{"formula": "rock-salt CaO", "sg": "Fm-3m", "xc": "LDA", "cell volume V (8 atoms) [Å³]": 105.1}
{"formula": "BaSrMn4O6", "sg": "C2/m", "xc": "PBEsol", "volume of the unit cell (24 atoms) [Å³]": 335.6}
{"formula": "AuCuSn2Sr", "sg": "P1", "xc": "SevenNet-0 (machine-learned potential)", "volume of the conventional unit cell (Z = 1) [Å³]": 122.6, "volume per atom [Å³]": 24.52}
{"formula": "Ga2MnSi", "sg": "Fm-3m", "xc": "PBE", "remark": "not the ground state", "unit cell volume [Å³]": 261.9, "number of formula units Z": 4, "volume per atom [Å³]": 16.37}
{"formula": "MgMnTe2", "sg": "P-4m2", "xc": "SCAN+rVV10", "remark": "not the ground state", "volume of the conventional unit cell [Å³]": 129.3, "number of formula units Z": 1, "volume per atom [Å³]": 32.33}
{"formula": "Ag3BiTe4", "sg": "P-1", "xc": "r²SCAN+rVV10", "unit cell volume (Z = 1) [Å³]": 218.6, "volume per atom [Å³]": 27.32}
{"formula": "SeSnY", "sg": "I4/mmm", "xc": "r²SCAN+rVV10", "conventional cell volume [Å³]": 301.0, "number of formula units Z": 4}
{"formula": "CoGa3La3Sn2", "sg": "P-62m", "xc": "PBEsol", "unit-cell volume (Z = 1) [Å³]": 210.3}
{"formula": "LaPd2Si2", "sg": "I4/mmm", "xc": "PET-MAD-S 1.6 (machine-learned potential)", "unit cell volume [Å³]": 181.8, "number of atoms in the cell": 10}
{"formula": "Ag3Pd", "sg": "Pm-3m", "xc": "r²SCAN+SOC", "unit cell volume (4 atoms) [Å³]": 66.33}
{"formula": "ZrCl", "sg": "R-3m", "xc": "r²SCAN+rVV10", "cell volume V (hexagonal axes, Z = 6) [Å³]": 270.7}
{"formula": "Cs3Cu2F7", "sg": "I4/mmm", "xc": "r²SCAN+U", "conventional cell volume [Å³]": 414.5, "number of atoms in the cell": 24}
{"formula": "CdIn4Sb4Se", "sg": "R3m", "xc": "HSE06", "cell volume V (hexagonal axes, Z = 3) [Å³]": 1020, "volume per atom [Å³]": 34.00}
{"formula": "MnFe6", "sg": "C2/m", "xc": "CHGNet 0.3.0 (machine-learned potential)", "volume of the unit cell (Z = 2) [Å³]": 146.1}
{"formula": "Ba3MgO", "sg": "Pm-3m", "xc": "r²SCAN", "cell volume V (Z = 1) [Å³]": 175.0}
{"formula": "CSi5", "sg": "P3m1", "xc": "PET-OMAD-S (machine-learned potential)", "unit-cell volume [Å³]": 99.04, "number of atoms in the cell": 6}
{"formula": "Ag16F56Ga7Mg8Sc", "sg": "C2/m", "xc": "r²SCAN", "cell volume V [Å³]": 2288, "number of formula units Z": 2}
{"formula": "KNO2", "sg": "C2", "xc": "r²SCAN", "cell volume V [Å³]": 144.9, "number of atoms in the cell": 8, "volume per atom [Å³]": 18.11}
{"formula": "MnPt3", "sg": "P4/mmm", "xc": "PBE", "remark": "not the ground state", "cell volume [Å³]": 60.52, "number of formula units Z": 1, "volume per atom [Å³]": 15.13}
{"formula": "Al3Ni2W3", "sg": "P-62m", "xc": "EAM (force field)", "cell volume V (Z = 1) [Å³]": 126.5}
{"formula": "AlCuPdZn", "sg": "F-43m", "xc": "PBEsol", "unit cell volume (16 atoms) [Å³]": 212.9}
{"formula": "BaY2Zn3", "sg": "P4/mmm", "xc": "r²SCAN", "cell volume [Å³]": 153.9, "number of formula units Z": 1, "volume per atom [Å³]": 25.65}
{"formula": "CsH4KRb2", "sg": "P4/mmm", "xc": "PBEsol+D3(BJ)", "volume of the conventional unit cell (8 atoms) [Å³]": 197.7}
{"formula": "CuO", "sg": "P42/mmc", "xc": "PET-MAD-S 1.6 (machine-learned potential)", "volume of the unit cell (Z = 2) [Å³]": 42.71}